Computed values

| Crystal | Symmetry | Theory | Result |
|---|---|---|---|
| LiCdF3 | R3c | r²SCAN | volume of the unit cell (hexagonal axes) 345.0 Å³; number of formula units Z 6 |
| orthorhombic Rb2PbSb2 | Ibam, no. 72 | vdW-DF-C09 | volume of the unit cell (Z = 4) 866.5 Å³ |
| orthorhombic TiMoN2 | Pmmn, no. 59 | GGA-PBEsol | volume of the unit cell 75.75 Å³; number of atoms in the cell 8 |
| PdH | Fm-3m | rev-vdW-DF2 | volume of the unit cell 69.36 Å³; number of formula units Z 4 |
| trigonal HgFe2Br6Cl2 | P-3, no. 147 | r2SCAN+U+rVV10 | volume of the unit cell 357.3 Å³; number of atoms in the cell 11 |
| orthorhombic SrAl2PtPb | Fmm2, no. 42 | HISS | volume of the unit cell 453.7 Å³; number of atoms in the cell 20 |
| cubic ThPd2Tl | Fm-3m, no. 225 | r²SCAN | volume of the unit cell (16 atoms) 342.1 Å³ |
| rhombohedral NaMgScSe3 | R3m, no. 160 | r²SCAN | volume of the unit cell (hexagonal axes, 18 atoms) 431.6 Å³; volume per atom 23.98 Å³ |
| L10 NiFe | P4/mmm | EAM (force field) | volume of the unit cell (Z = 1) 20.64 Å³; volume per atom 10.32 Å³ |
| orthorhombic TaTeSe3 | Ama2, no. 40 | MACE-MPA-0 (machine-learned potential) | volume of the unit cell 498.3 Å³; number of atoms in the cell 20; volume per atom 24.92 Å³ |
| Sr2PtGeO6 | Fm-3m | r²SCAN | volume of the unit cell (Z = 4) 470.8 Å³ |
| tetragonal CdSc2S4 | P-42m, no. 111 | N12 | volume of the unit cell (7 atoms) 180.9 Å³; volume per atom 25.84 Å³ |
| orthorhombic FeCoPt2 | Pmmm, no. 47 | EAM (force field) | volume of the unit cell 51.38 Å³; number of atoms in the cell 4 |
| cubic La4Ag8Mg3In | Pm-3m, no. 221 | r²SCAN | volume of the unit cell (16 atoms) 377.8 Å³; volume per atom 23.61 Å³ |
| rhombohedral LaHfP2 | R-3m, no. 166 | r²SCAN | volume of the unit cell (hexagonal axes, 12 atoms) 264.6 Å³ |
| rhombohedral CdZnTe2 | R3m, no. 160 | GGA-PBEsol | volume of the unit cell (hexagonal axes) 372.8 Å³; number of formula units Z 3; volume per atom 31.07 Å³ |
| hexagonal HfZr2NbN4 | P-6m2, no. 187 | GGA-PBEsol | volume of the unit cell 90.47 Å³; number of formula units Z 1 |
| orthorhombic barium hydride | - | AM05 | volume of the unit cell (12 atoms) 215.9 Å³; volume per atom 17.99 Å³ |
| tetragonal CaCuOS | P4/nmm, no. 129 | r²SCAN | volume of the unit cell 146.5 Å³; number of atoms in the cell 8 |
| tetragonal LiTlO2 | I41/amd, no. 141 | r²SCAN | volume of the unit cell 192.0 Å³; number of atoms in the cell 16; volume per atom 12.00 Å³ |
| tetragonal BaSrCa2Bi2O | I4mm, no. 107 | MACE-MPA-0 (machine-learned potential) | volume of the unit cell (14 atoms) 428.9 Å³; volume per atom 30.64 Å³ |
| monoclinic silica | C2/c, no. 15 | DFT-LDA | volume of the unit cell 307.0 Å³; number of formula units Z 8; volume per atom 12.79 Å³ |
| trigonal silver aluminum telluride | P3m1, no. 156 | vdW-DF3-opt1 | volume of the unit cell 106.4 Å³; number of atoms in the cell 4 |
| Fe3Pt2Pd5 | P4/mmm | SevenNet-l3i5 (machine-learned potential) | volume of the unit cell (10 atoms) 146.9 Å³; volume per atom 14.69 Å³ |
| orthorhombic MnNi | Pmmn, no. 59 | GGA-PBEsol | volume of the unit cell (Z = 2) 41.08 Å³ |
| orthorhombic Ag2HgGeS2Te2 | Fmm2, no. 42 | HSE | volume of the unit cell 892.2 Å³; number of atoms in the cell 32 |
| BaAg2Cl8 | I422 | r²SCAN | volume of the unit cell 643.4 Å³; number of formula units Z 2 |
| tetragonal K2Cu2TiSe4 | P42/mcm, no. 132 | GGA-PBE | volume of the unit cell (18 atoms) 455.2 Å³ |
| monoclinic Sn2PbMg3Se6 | C2/m, no. 12 | PET-OMat-S (machine-learned potential) | volume of the unit cell 596.3 Å³; number of atoms in the cell 24 |
| monoclinic Na2MnPuSe4 | P2/m, no. 10 | r²SCAN | volume of the unit cell 194.7 Å³; number of atoms in the cell 8 |
| orthorhombic Ba2PdO3 | Immm, no. 71 | GGA-PBE | volume of the unit cell 214.1 Å³; number of formula units Z 2 |
| hexagonal EuFe2Ga9 | P6/mmm, no. 191 | PBE+U | volume of the unit cell 213.1 Å³; number of atoms in the cell 12 |